Crystal & Symmetry & Case & Method & Remark & Result \\
\hline
Cs2 Cu1 F6 K1 & Fm-3m, no. 225 & (111) in-plane biaxial strain of -2.4% & HSE06 & without LO-TO splitting & highest zone-center phonon 502 cm-1 \\
Ag1 Ge2 Pd1 Sr1 & I-4m2, no. 119 & - & r2SCAN & - & reflectance (450 nm) 38 %; reflectance (550 nm) 45 %; reflectance (633 nm) 51 %; reflectance (650 nm) 51 % \\
Zr2CoCuGe2 & P3m1 & - & r2SCAN & - & volume 16 Å³/atom \\
Ru2Pt & C2/c & - & r2SCAN & - & mean distance from the Pt site to its 12 nearest neighbours 2.711 Å \\
KBe2PuCl8 & R-3 & - & r2SCAN+rVV10 shifted to the HSE06 gap & - & refractive index at 589 nm (across c) 1.70; refractive index at 589 nm (along c) 1.71 \\
Ge6 Pd1 Yb2 & Cmce, no. 64 & - & r2SCAN & - & states at the Fermi level per eV per atom of its element (Yb 5d) 0.27; states at the Fermi level per eV per atom of its element (Yb 4f) 1.67; states at the Fermi level per eV per atom of its element (Pd 4d) 0.16; states at the Fermi level per eV per atom of its element (Ge 4s) 0.017; states at the Fermi level per eV per atom of its element (Ge 4p) 0.22 \\
Sc2Pt2In3Al & Cm & - & r2SCAN & - & colour CIELAB (L*) 77; colour CIELAB (a*) 2; colour CIELAB (b*) 2; colour CIELAB (C*) 3 \\
K1 Se6 U2 & Immm, no. 71 & - & r2SCAN+rVV10 & - & interband ε2 (0.5 eV) 7.0; interband ε2 (0.75 eV) 7.8; interband ε2 (1 eV) 8.1; interband ε2 (1.25 eV) 5.1; interband ε2 (1.5 eV) 3.4; interband ε2 (2 eV) 4.3 \\
Ti6Mn5Ir & Immm & - & r2SCAN & - & mean Bader basin volume (Ti) 9.9 Å³; mean Bader basin volume (Mn) 16.3 Å³; mean Bader basin volume (Ir) 23.5 Å³ \\
Fe1 Pt1 V6 & Pm-3, no. 200 & - & r2SCAN & - & nearest neighbours (V–V) 2.31 Å; nearest neighbours (V–Fe) 2.63 Å; nearest neighbours (V–Pt) 2.65 Å \\
Cs1 Na1 Te1 & P4/nmm, no. 129 & I substitutional on Te, in the growth limit that most favours this defect & r2SCAN+rVV10 with HSE06 band edges & - & formation energy with Fermi level in mid gap -0.31 eV \\
Be1 Li1 P1 & P4/nmm, no. 129 & - & r2SCAN + spin-orbit coupling & - & undoped conductivity over relaxation time (a, 900 K) 0.0012 ×10¹⁸ per Ω m s; undoped conductivity over relaxation time (c, 900 K) 0.00029 ×10¹⁸ per Ω m s \\
Cu1 Pd8 Pt2 & C2/m, no. 12 & - & r2SCAN & - & site moments (Pt) 0.26 μB; site moments (Cu) 0.03 μB \\
Ba1 La1 Te4 & C2/m, no. 12 & - & HSE06 & - & calculated band gap with spin-orbit coupling 0.00 eV \\
Au2 Sn3 Y2 & Cmcm, no. 63 & - & r2SCAN & - & states at the Fermi level per eV per atom of its element (Y 4d) 0.41; states at the Fermi level per eV per atom of its element (Au 5d) 0.053; states at the Fermi level per eV per atom of its element (Sn 5s) 0.040; states at the Fermi level per eV per atom of its element (Sn 5p) 0.25 \\
MgTa$_{0.5}$Bi$_{1.5}$O$_{6}$ & P4$_{2}$/mnm, no. 136 & random alloy & r2SCAN & - & formation energy -1.8 eV/atom \\
Sc5TaC4 & C2/m & (100) surface, ending in Sc2C over ScTaC2 & r2SCAN & - & surface energy 1.1 J/m2 \\
Cl6 In1 Mg1 Tl1 & P312, no. 149 & - & PBEsol & - & formation energy -1.4 eV/atom \\
N1 Si3 Zr5 & P6$_{3}$/mcm, no. 193 & wavelength: 920, thickness: 10 & r2SCAN, from the optical spectrum & - & plasma energy of the free electrons 2.67 eV \\
Rb2TeBr4F2 & C2/m & - & r2SCAN+rVV10 & - & calculated least direct gap with spin-orbit coupling 2.61 eV \\
Ba3 Se1 Te2 & P-3m1, no. 164 & electrons & r2SCAN + spin-orbit coupling & - & Seebeck coefficient at 300 K (doping 1e+18 per cm³) -492 μV/K; Seebeck coefficient at 300 K (doping 1e+19 per cm³) -297 μV/K; Seebeck coefficient at 300 K (doping 1e+20 per cm³) -122 μV/K; Seebeck coefficient at 300 K (doping 1e+21 per cm³) -30 μV/K \\
Cu3ZnCo4O12 & Im-3 & - & r2SCAN+U & - & magnetic moment 0.0 μB/atom \\
Ca1 Cs2 F2 H2 & I4/mmm, no. 139 & 2 GPa & PBEsol & - & static dielectric constant 8 \\
CeO$_{2}$(110) (Fm-3m)/CaSnO$_{3}$(100) (Pnma) interface & - & - & r2SCAN+rVV10 & - & work of separation 1.41 J/m²; shortest distance across 2.30 Å; interface dipole -0.91 eV \\